Computed values

At the DFT (r2SCAN) level, PtMn4Ti5 in P4/mmm shows a unit cell volume of 138.9 Å³ and a number of atoms in the cell of 10.

According to r2SCAN+SOC, SrCaY4Ag4Au2 in Imm2 has a volume of the conventional unit cell (24 atoms) of 586.5 Å³ and a volume per atom of 24.44 Å³.

According to DFT (r2SCAN), RuMg2O4 in P4122 has a conventional cell volume (Z = 4) of 303.0 Å³ and a volume per atom of 10.82 Å³.

At the PET-OMat-S (machine-learned potential) level, silver aluminum disulfide (AgAlS2) in P-4m2 shows a unit cell volume of 86.26 Å³, a number of formula units Z of 1 and a volume per atom of 21.57 Å³.

At the r2SCAN+rVV10 level, TcHgCs2Cl6 in R-3m shows a unit cell volume (hexagonal axes, Z = 6) of 2166 Å³.

According to hybrid DFT (HSE06), BeNaAs in P4/nmm has a volume of the unit cell of 103.2 Å³, a number of atoms in the cell of 6 and a volume per atom of 17.19 Å³.

According to SevenNet-l3i5 (machine-learned potential), IrKSe2 in R3m has a volume of the conventional unit cell (hexagonal axes, Z = 3) of 287.3 Å³.

According to DFT (r2SCAN), (H3O)Cs3(SO4)2·H2O in P1 has a unit-cell volume (20 atoms) of 321.2 Å³.

According to DFT (r2SCAN), Pt3Nb5 in C2 has a unit cell volume of 541.4 Å³ and a number of atoms in the cell of 32.

At the r2SCAN+rVV10 level, thorium(IV) selenide (ThSe2) in Pnma shows a volume of the unit cell of 305.4 Å³, a number of formula units Z of 4 and a volume per atom of 25.45 Å³.

At the r2SCAN+rVV10 level, PtN2O7 in Pc shows a unit cell volume of 1030 Å³ and a number of atoms in the cell of 80.

According to PET-OMAD-S (machine-learned potential), InGaO3 in C2/m has a unit cell volume (Z = 4) of 231.7 Å³ and a volume per atom of 11.59 Å³.

At the DFT (r2SCAN) level, ZnPdTi in Ama2 shows a unit cell volume of 178.4 Å³ and a number of formula units Z of 4.

At the MACE-MPA-0 (machine-learned potential) level, GaCuCl4 in I-4 (remark: doubtful: it relaxed to a cell whose proportions differ from the given one's by over 8%) shows a cell volume V of 350.9 Å³ and a number of formula units Z of 2.

According to r2SCAN+rVV10, Sn2AsTe4 in C2/m has a conventional cell volume of 435.3 Å³ and a number of formula units Z of 2.

According to PET-OMat-S (machine-learned potential), Ge5C7 in Cm has a unit cell volume (Z = 2) of 306.5 Å³.